Cd3BeSe4 (#215), interstitial silicon atom / r2SCAN+rVV10 / interstitial silicon binding energy -3.41 eV / relaxation volume of one Si interstitial 30.7 Å^3 / net cell magnetic moment change ΔM for one added Si atom 0.00 Bohr magnetons